Computed values

compound  space group  case  functional  result  experiment
KBO2  R-3c  -  HSE06, on the structure from r2SCAN  high-frequency dielectric constant (HSE06) 2.27  -
La3InO6  Cmc21  -  r2SCAN  high-frequency dielectric constant 4.21; lowest optical phonon frequency at Γ 57 cm-1; highest Γ-point phonon frequency including LO–TO splitting 610 cm-1; average polar-mode frequency ⟨ω⟩ 201 cm-1  -
K2CuFeF6  Fm-3m  transition: Néel  r2SCAN linear response  width of the magnon spectrum calculated by linear response 7 meV; spin-wave velocity vsw from linear-response theory 3.2 km/s  -
HfZrBSi  P4/mmm  lattice fixed to that of HfZrCSi  PBEsol  resistivity ρ at 300 K 9.7 uOhm cm  -
Y6PtAs2  P-62m  -  r2SCAN  maximum local moment m_max 0.40 μB; saturation magnetisation μ_0M_s 0.23 T; unsigned degree of spin polarisation at EF 56 %; magnetic energy difference ΔE = E_other − EFM (lowest-energy other order) 24.4 meV per magnetic atom  -
B1 YN  -  -  PBEsol  Voigt–Reuss–Hill shear modulus 130.5 GPa; aggregate Young's modulus Y (VRH) 312.6 GPa; elastic modulus C11 353.1 GPa; elastic modulus C12 81.95 GPa; elastic modulus C44 127.3 GPa; Poisson's ratio νH in the Hill approximation 0.198  -
LiPt2Cu  R-3m  compare: mixture  BEEF-vdW against the same mixture  reaction energy for formation from competing phases with the BEEF-vdW functional 42 meV atom⁻¹  -
Sc3SnN  Pm-3m  -  phonons alone in r2SCAN, at 300 K  mean free path of conduction electrons at room temperature with the r2SCAN meta-GGA 4.5 nm  -
V3Co  Pm-3n  -  r2SCAN  volume per atom 12.3 Å^3/atom  -
YCrB4  Pbam  -  r2SCAN  ρ_calc 5.18 g/cm^3; energy relative to competing phases -113 meV atom⁻¹; cohesive energy of the solid 6.10 eV/atom; Fermi-level density of states 0.04 per eV per atom  density 5.14 g/cm³ (YCrB4 type)
TiTaH4  Pmmn  -  r2SCAN  E_f -0.35 eV/atom  -
Si3C  R3m  -  PBEsol  lowest ω_opt(Γ) (< 0 if imaginary) 132.3 cm-1  -